DFT results

## Ca2Pt3CuGe4 in P-4m2, #115
DFT (r2SCAN) results
energy above hull (E_hull): 12 meV/atom
energy of cohesion: 4.79 eV/atom
density of states at the Fermi level: 0.40 per eV per atom
band-structure Sommerfeld coefficient γ_band: 9.3 mJ/(mol K²)
calculated density: 9.15 g/cm³
E_form (SOC): -0.716 eV/atom

## Cu6Al5 in Cmmm, #65
r2SCAN, harmonic, at constant volume results
lattice specific heat at 298 K in the harmonic approximation (r2SCAN): 250 J/(mol K)